r2SCAN run on MnPd15Sn4 (P4/mmm) (remark: the magnetic order is undecided) finished: net moment per formula unit = 4.84 μB
r2SCAN run on Al2MnN4Sn (I-4) finished: net moment per formula unit = 0.00 μB
HSE06 run on CsCl-type neptunium monotelluride finished: net moment per formula unit = 4.95 μB
vdW-DF2 run on CrN5Ti4 (Immm) (remark: another spin order may be lower) finished: net moment per formula unit = 2.42 μB
TM run on FeLuNO (P4/mmm) (remark: another spin order may be lower) finished: net moment per formula unit = 3.92 μB
r2SCAN+rVV10 run on AgBa2Cl2O2 (I4/mmm) finished: net moment per formula unit = 0.00 μB
PBE run on Ga2PtRuY2 (Pmn21) finished: net moment per formula unit = 0.00 μB
r2SCAN run on BMo3 (Cmcm) finished: net moment per formula unit = 0.00 μB
PBEsol run on Ba3O8SrV2 (Amm2) (remark: another spin order may be lower) finished: net moment per formula unit = 1.54 μB
PBE run on GdTa3O2N4 (Amm2) finished: net moment per formula unit = 5.48 μB
r2SCAN run on HgLuV (I4mm) (remark: not the ground state) finished: net moment per formula unit = 3.99 μB
HSE06 run on MgO7Sn3 (P-1) finished: net moment per formula unit = 0.00 μB
r2SCAN run on Al2MnSi (P42/mnm) finished: net moment per formula unit = 0.00 μB
r2SCAN run on MgNi4Rh (F-43m) finished: net moment per formula unit = 3.20 μB
r2SCAN run on AgLu2Tc (P4/mmm) finished: net moment per formula unit = 0.00 μB
r2SCAN+rVV10 run on CaF10SrY2 (I4/mmm) finished: net moment per formula unit = 0.00 μB
r2SCAN+rVV10 run on 2H-niobium(IV) sulfide finished: net moment per formula unit = 0.00 μB
r2SCAN+SOC run on Mo2Se2Te4V (P3m1) finished: net moment per formula unit = 1.05 μB
optB86b-vdW+U run on F6K2MgNi (P4/mmm) (remark: other calculations of this phase find no net moment) finished: net moment per formula unit = 2.0 μB
TASK run on HfMoSe6Zr (R3) (remark: another spin order may be lower) finished: net moment per formula unit = 2.00 μB
optB86b-vdW run on MnRh2Ga (Fm-3m) (remark: other calculations of this phase find no net moment) finished: net moment per formula unit = 4.10 μB
rev-vdW-DF2 run on BiCu2F8 (C2/m) (remark: another spin order may be lower) finished: net moment per formula unit = 2.52 μB
r2SCAN run on Os2Pa (C2221) finished: net moment per formula unit = 0.00 μB
PBEsol run on Ag2AlPd2 (I4/mmm) finished: net moment per formula unit = 0.00 μB